First-principles data

SevenNet-0+D3(BJ) (machine-learned potential) predicts that triclinic C2INO (space group P-1, No. 2) (same cell size and shape as C2BrNO) (remark: doubtful: it relaxed to a cell whose proportions differ from the given one's by over 8%) has a lowest q = 0 optical phonon frequency ν_opt (minus sign if imaginary) of 43.08 1/cm.

r2SCAN predicts that hexagonal AlTiZn (space group P-6m2, No. 187) has an absolute value of eQV_zz/h at the zinc nucleus of 10.4 MHz, a highest nuclear quadrupole resonance frequency of zinc of 3.12 MHz, a Vzz(Al) of 1.63 ×10²¹ V/m², an EFG asymmetry (Al) of 0.00, an absolute value of eQV_zz/h at the aluminum nucleus of 5.79 MHz and a highest nuclear quadrupole resonance frequency of aluminum of 1.74 MHz.

r2SCAN gives orthorhombic AlO3Sm (space group Pnma, No. 62) (remark: 4f levels left out) a theoretical minimum direct band gap of 5.18 eV.

r2SCAN gives Mg2TaN3 (space group C2/m) an elastic constant C46 of -30.7 GPa.